DFT results

Calculations on monoclinic palladium pyrophosphate (C2/c, no. 15) with r2SCAN yield a m_e* (DOS) of 2.3 m₀, a conduction-band effective DOS at 300 K of 8.6e+19 cm^-3, a gap to the next-higher conduction band of 0.11 eV, an effective mass of a hole (m*_h) of 13 m₀, a density-of-states mass m_d* for holes of 16 m₀ and a valence band effective density of states N_v at 300 K of 1.6e+21 cm^-3.
With r2SCAN, we obtain for tetragonal AgAlSnS4 (I-4, no. 82) a m_e* (DOS) of 0.30 m₀, a conduction-band effective DOS at 300 K of 4.1e+18 cm^-3, a gap to the next-higher conduction band of 1.51 eV, an effective mass of a hole (m*_h) of 2.5 m₀, a density-of-states mass m_d* for holes of 6.7 m₀ and a valence band effective density of states N_v at 300 K of 4.3e+20 cm^-3.
With r2SCAN+rVV10, we obtain for C18H12O6Si (P-1) a m_e* (DOS) of 14 m₀, a conduction-band effective DOS at 300 K of 1.3e+21 cm^-3, a gap to the next-higher conduction band of 0.09 eV, an effective mass of a hole (m*_h) of 9.0 m₀, a density-of-states mass m_d* for holes of 8.5 m₀ and a valence band effective density of states N_v at 300 K of 6.2e+20 cm^-3.
Calculations on orthorhombic TlIn2F7 (Cmmm, no. 65) with r2SCAN yield a m_e* (DOS) of 2.8 m₀, a conduction-band effective DOS at 300 K of 1.2e+20 cm^-3, a gap to the next-higher conduction band of 1.55 eV, an effective mass of a hole (m*_h) of 4.9 m₀, a density-of-states mass m_d* for holes of 5.8 m₀ and a valence band effective density of states N_v at 300 K of 3.5e+20 cm^-3.
With r2SCAN+rVV10, we obtain for C7H6N2O8 (C2) a m_e* (DOS) of 7.4 m₀, a conduction-band effective DOS at 300 K of 5e+20 cm^-3, a gap to the next-higher conduction band of 0.01 eV, an effective mass of a hole (m*_h) of 2.4 m₀, a density-of-states mass m_d* for holes of 4.9 m₀ and a valence band effective density of states N_v at 300 K of 2.7e+20 cm^-3.
With r2SCAN+U, we obtain for monoclinic AcCrRuO6 (C2, no. 5) a m_e* (DOS) of 7.5 m₀, a conduction-band effective DOS at 300 K of 5.2e+20 cm^-3, an energy separation to the next conduction band of the same spin of 0.47 eV, an effective mass of a hole (m*_h) of 2.4 m₀, a density-of-states mass m_d* for holes of 2.3 m₀ and a valence band effective density of states N_v at 300 K of 8.6e+19 cm^-3.
With r2SCAN, we obtain for cubic Ca6Pb2NF (Fm-3m, no. 225) a m_e* (DOS) of 0.34 m₀, a conduction-band effective DOS at 300 K of 5e+18 cm^-3, a gap to the next-higher conduction band of 0.00 eV, an effective mass of a hole (m*_h) of 0.10 m₀, a density-of-states mass m_d* for holes of 0.46 m₀ and a valence band effective density of states N_v at 300 K of 7.8e+18 cm^-3.
Calculations on KPa2O5F (P4/mmm) with r2SCAN yield a m_e* (DOS) of 8.0 m₀, a conduction-band effective DOS at 300 K of 5.6e+20 cm^-3, a gap to the next-higher conduction band of 0.00 eV, an effective mass of a hole (m*_h) of 0.91 m₀, a density-of-states mass m_d* for holes of 2.2 m₀ and a valence band effective density of states N_v at 300 K of 8.1e+19 cm^-3.
With r2SCAN+rVV10, we obtain for Ca5AgCl12 (C2/m) a m_e* (DOS) of 14 m₀, a conduction-band effective DOS at 300 K of 1.3e+21 cm^-3, an energy separation to the next conduction band of the same spin of 4.55 eV, an opposite-spin CB edge relative to the overall CB minimum of 4.56 eV, an in-plane hole effective mass m*_h,∥ of 49 m₀ and a density-of-states mass m_d* for holes of 12 m₀.
With r2SCAN, we obtain for Zn2GeF8 (C2/m) a m_e* (DOS) of 0.49 m₀, a conduction-band effective DOS at 300 K of 8.5e+18 cm^-3, a gap to the next-higher conduction band of 3.56 eV, an effective mass of a hole (m*_h) of 3.2 m₀, a density-of-states mass m_d* for holes of 18 m₀ and a valence band effective density of states N_v at 300 K of 1.9e+21 cm^-3.
With r2SCAN+rVV10, we obtain for tetragonal BiF4 (I4/mmm, no. 139) a m_e* (DOS) of 7.7 m₀, a conduction-band effective DOS at 300 K of 5.4e+20 cm^-3, a gap to the next-higher conduction band of 4.19 eV, an effective mass of a hole (m*_h) of 1.8 m₀, a density-of-states mass m_d* for holes of 4.4 m₀ and a valence band effective density of states N_v at 300 K of 2.3e+20 cm^-3.
With r2SCAN, we obtain for orthorhombic KSr(BH4)3 (Pna21, no. 33) a m_e* (DOS) of 4.0 m₀, a conduction-band effective DOS at 300 K of 2e+20 cm^-3, a gap to the next-higher conduction band of 0.00 eV, an effective mass of a hole (m*_h) of 5.5 m₀, a density-of-states mass m_d* for holes of 5.9 m₀ and a valence band effective density of states N_v at 300 K of 3.6e+20 cm^-3.
Calculations on monoclinic RbSbO2 (C2/c, no. 15) with r2SCAN yield a m_e* (DOS) of 1.1 m₀, a conduction-band effective DOS at 300 K of 2.8e+19 cm^-3, a gap to the next-higher conduction band of 1.44 eV, an effective mass of a hole (m*_h) of 2.9 m₀, a density-of-states mass m_d* for holes of 7.0 m₀ and a valence band effective density of states N_v at 300 K of 4.7e+20 cm^-3.
Calculations on tetragonal Pd2SBr2 (I41/amd, no. 141) with r2SCAN+rVV10 yield a m_e* (DOS) of 2.8 m₀, a conduction-band effective DOS at 300 K of 1.2e+20 cm^-3, a gap to the next-higher conduction band of 0.65 eV, an effective mass of a hole (m*_h) of 1.1 m₀, a density-of-states mass m_d* for holes of 2.2 m₀ and a valence band effective density of states N_v at 300 K of 8.1e+19 cm^-3.
Calculations on rhombohedral Dy6SeO12 (R-3, no. 148) with r2SCAN yield a m_e* (DOS) of 0.96 m₀, a conduction-band effective DOS at 300 K of 2.4e+19 cm^-3, a gap to the next-higher conduction band of 2.76 eV, an effective mass of a hole (m*_h) of 3.7 m₀, a density-of-states mass m_d* for holes of 10 m₀ and a valence band effective density of states N_v at 300 K of 8.4e+20 cm^-3.
Calculations on monoclinic BaTh(PO4)2 (C2, no. 5) with r2SCAN yield a m_e* (DOS) of 22 m₀, a conduction-band effective DOS at 300 K of 2.6e+21 cm^-3, a gap to the next-higher conduction band of 0.01 eV, an effective mass of a hole (m*_h) of 3.9 m₀, a density-of-states mass m_d* for holes of 4.0 m₀ and a valence band effective density of states N_v at 300 K of 2e+20 cm^-3.